r2SCAN+rVV10 predicts that wurtzite LiCl has a calculated density of 1.75 g cm⁻³, an energy relative to competing phases of 19 meV/atom and an atomization energy per atom of 3.57 eV/atom. When LiCl (Fm-3m) is measured, the density is 2.1 g/cm³ (given as relative density) and the cohesive energy is 689.66 kJ/mol, or 3.5739 eV per atom (standard enthalpy of atomisation at 298 K).
r2SCAN predicts that FeZr3Sc3Te2 (space group P-62m) has an electric field gradient Vzz at Sc of -3.63 ×10²¹ V/m², a Sc-site field-gradient asymmetry parameter of 0.47, a magnitude of the Sc quadrupole coupling constant of 19.3 MHz, a highest NQR transition frequency for Sc of 4.04 MHz, an electric field gradient Vzz at Zr of -5.15 ×10²¹ V/m² and a Zr-site field-gradient asymmetry parameter of 0.31.
r2SCAN+rVV10 gives BiBa2As2 (space group Immm) a number of electrons in occupied 5p states per Ba atom of 6.0, an occupied Ba 5p band center relative to the Fermi level of -13.75 eV, a number of electrons in occupied 6s states per Bi atom of 1.9, an occupied Bi 6s band center relative to the Fermi level of -10.69 eV, a number of electrons in occupied 6p states per Bi atom of 3.7 and an occupied Bi 6p band center relative to the Fermi level of -2.34 eV.
r2SCAN+rVV10 gives tetragonal BaTiO3(110) grown on BaZnO2(01-12) an interfacial work of separation of 1.77 J/m², a shortest interatomic distance across the interface of 1.89 Å and an interface dipole potential of -0.04 eV.
r2SCAN gives CuGeP2 (space group I-42d) a calculated density of 4.432 g cm⁻³, an average nearest-neighbor distance of 2.271 Å, an a of 5.323 Å, a c lattice constant of 10.48 Å and an average nearest-neighbor distance at the 4-coordinate Cu site of 2.249 Å.
r2SCAN predicts that IrRhMg4Ge2 (space group P-6m2) has a free-carrier plasma energy without interband screening of 5.08 eV, a minimum Drude plasma frequency over polarization directions of 1.40 eV, a position of the lowest plasmon resonance of 16.99 eV, a solar-weighted absorptance of an optically thick sample of 46 % and a hyperbolic window width of 0.26 eV.
HSE06 predicts that ordered Ga0.4Al0.6As0.8Sb0.2 (space group Imm2) has a calculated largest gap near EF of 1.508 eV and a calculated HOMO-LUMO energy gap ΔEHL of 1.508 eV.
r2SCAN gives InCrSc2C (space group P4/mmm) a modulus of rigidity of 83.3 GPa, a Young's modulus E of 198 GPa, a Poisson coefficient of 0.19, a calculated density of 5.26 g cm⁻³, a bulk modulus of 107 GPa and a universal elastic anisotropy index of 0.13.
HSE06 gives PaTbSr2P4 (space group P2/m) (remark: 4f levels left out) a calculated min. direct gap of 0.77 eV, a bandgap calculated with spin–orbit coupling (SOC) of 0.70 eV and a calculated minimum direct band gap with spin-orbit coupling of 0.73 eV.
HSE06 + spin-orbit coupling gives AlAs0.3125P0.6875/ZnS0.6875Se0.0625Te0.25 on Ge(110) (remark: this method failed a lab check: barrier for electrons) a conduction band offset ΔEc (positive if lower in the first layer) of 0.018 eV.
r2SCAN predicts that BaSr2Zn9 (space group R-3m) has an electric field gradient Vzz at Ba of 8.68 ×10²¹ V/m², a Ba-site field-gradient asymmetry parameter of 0.00, a magnitude of the Ba quadrupole coupling constant of 49.5 MHz and a highest NQR transition frequency for Ba of 24.8 MHz.
r2SCAN+SOC predicts that delta-Ni3Nb (biaxial ε∥ = -0.8%, (010) plane) has a density of states within about 0.2 eV of the Fermi energy of 0.630 states/eV per atom, a total energy per atom referenced to zero strain of 2.162 meV/atom and a mean in-plane normal stress in the tension-positive convention of -3.436 GPa.
r2SCAN gives CaMgSe2 (space group R3m) an E_f of -1.8 eV/atom.
r2SCAN predicts that HgPbK2Cl6 (space group R3) has an average volume per atom of 31 Å3/atom.
r2SCAN predicts that WLaSr3N5 (space group P-1) has an average volume per atom of 18 Å3/atom.
r2SCAN+U gives Ni5O8(110) surface (space group C2/m) (O termination above O and Ni, from the bulk band edges) an E_vac − E_CBM of 5.4 eV.
r2SCAN+rVV10 predicts that NpMgTlBr6 (space group P-31c) has a ΔE_hull of 77 meV/atom, an atomization energy per atom of 3.58 eV/atom, a calculated density of 5.03 g cm⁻³ and a SOC-corrected formation energy of -1.503 eV/atom.
r2SCAN gives PtZnF6 (space group R-3) (for T = 600 K) a lattice thermal conductivity along the a axis of 2.9 W m⁻¹ K⁻¹, a κ_lat (b axis) of 2.9 W m⁻¹ K⁻¹ and a c-axis lattice thermal conductivity of 4.1 W m⁻¹ K⁻¹.
r2SCAN gives UO8I2 (space group P21/c) an E_f of -1.4 eV/atom. In the lab, UO8I2 (phase not stated) shows a formation enthalpy of -1461.3 kJ/mol, or -1.3768 eV/atom (298.15 K).
r2SCAN gives Zn2Rh4ZrMg (space group P4/mmm) a λe-ph of 0.18, a relative contribution of the three lowest phonon branches to λ of 29 %, a Tc of 0.00 K, a superconducting Tc from anisotropic theory of 0.00 K, a phonon-enhanced Sommerfeld coefficient of 7.8 mJ/(K² mol of formula units) and a sum of the spin-up and spin-down DOS at the Fermi energy of 0.35 per eV per atom.
r2SCAN+rVV10 gives CsCoS2 (space group C2/m) a ΔE_hull of 14 meV/atom, an atomization energy per atom of 3.84 eV/atom and a calculated density of 3.89 g cm⁻³.
r2SCAN+rVV10 with HSE06 band edges predicts that AlP(100) deposited on SrTe(100) has a valence band offset ΔEv (positive if lower in the substrate) of -0.02 eV and a conduction band offset ΔEc (positive if lower in the substrate) of 0.04 eV.
r2SCAN+rVV10 gives CaNaP (space group F-43m) a calculated density of 2.04 g cm⁻³, an energy relative to competing phases of -42 meV/atom and an atomization energy per atom of 3.29 eV/atom.
MN12-L predicts that TlAgS (space group P4/nmm) has a calculated energy band gap of 0.8 eV.
PBEsol gives the Al_Sn defect in SnAu2U (space group R-3m) (on 1 of 8 sublattice sites) a substitution energy of -0.1 eV.
r2SCAN predicts that IrRh3Y2Ge4 (space group P-4m2) has a maximum ρλ over the transport axes of 20.9 ×10⁻¹⁶ Ω m².
r2SCAN gives ordered LaPt2Sn0.5Si1.5 (space group P-4m2) an ωp of 4.54 eV, a vF,rms of 5.26 ×10⁵ m/s, a ρ0λ product of 13.5 ×10⁻¹⁶ Ω m², a min. plasma freq. of 2.69 eV, a largest principal value of ωp of 5.22 eV and a resistivity scaling figure of merit ρλ for the best axis of 10.4 ×10⁻¹⁶ Ω m².
r2SCAN predicts that Zn9Au2Sc3 (space group Immm) has a 400–700 nm absorption cross section per volume of a sphere in water in the small-particle limit of 22 μm²/μm³ and a 700–1350 nm absorption cross section per volume of a sphere in water in the small-particle limit of 3.8 μm²/μm³.
PET-OMat-S (machine-learned potential) gives MnTbSb2 (space group P4/nmm) an E_f of -0.5 eV/atom.
r2SCAN predicts that RbSr2AsI2 (space group P-3m1) has an average volume per atom of 40 Å3/atom.
r2SCAN+rVV10 predicts that NdCsS2 (space group P63/mmc) has an E_f of -2.1 eV/atom.
r2SCAN+rVV10 gives C11H10BF2IN2 (space group P-1) a Bader partial charge averaged over C sites of 0.14 e, a Bader partial charge averaged over H sites of 0.07 e, a Bader partial charge averaged over B sites of 2.43 e, a Bader partial charge averaged over N sites of -1.53 e, a Bader partial charge averaged over I sites of 0.13 e and a Bader partial charge averaged over F sites of -0.86 e.